r2SCAN meta-GGA run on YMo2Fe5Co5 (space group P-1) finished: calculated band gap E_g = 0.00 eV